## Ni8N [Fm-3m, No. 225], (111) surface, 4.1-Å-thick slab
HISS results
remark: doubtful: this k-mesh is coarse for a metal
work function: 4.41 eV

## C8H8ClN3O5Ru [P-1, No. 2], Mössbauer signal from 99Ru nuclei
r2SCAN+rVV10 results
isomer shift against Ru metal (Ru): -0.06 mm/s
quadrupole coupling (Ru): 0.56 mm/s
field gradient Vzz (Ru): 7.23 ×10²¹ V/m²
field gradient's asymmetry (Ru): 0.91

## Al4Zn3La2In [P-4m2, No. 115]
PET-MAD-S 1.6 (machine-learned potential) results
lowest optical phonon at the zone centre (negative if imaginary): 65.48 cm⁻¹

## Al3RhMg2 [R-3m, No. 166]
vdW-DF-cx results
density of states within about 0.2 eV of the Fermi level: 0.331 states/eV per atom

## BaSrAuBi [F-43m]
r2SCAN+rVV10 results
electron effective mass: 0.16 m_e

## weberite-type NbLa3O7 [Pnma, No. 62], (100) biaxial strain, ε = +2.4%
HSE06 results
computed band gap: 4.53 eV
observed: unstrained NbLa3O7 (phase not stated): band gap = 3.9 eV (powder)

## C12H12AgK5N2O22S4 [P-1, No. 2]
r2SCAN+rVV10 results
elastic constant (C24): 3.6 GPa
elastic constant (C25): 2.1 GPa
elastic constant (C26): -7.9 GPa
elastic constant (C34): -2.5 GPa
elastic constant (C35): 2.9 GPa
elastic constant (C36): -1.6 GPa

## MnZnSrF6 [P312, No. 149]
r2SCAN+U results
quadrupole coupling size (Zn): 1.82 MHz
highest NQR line (Zn): 0.547 MHz
field gradient Vzz (Mn): 1.65 ×10²¹ V/m²
field gradient's asymmetry (Mn): 0.00
quadrupole coupling size (Mn): 13.2 MHz
highest NQR line (Mn): 3.96 MHz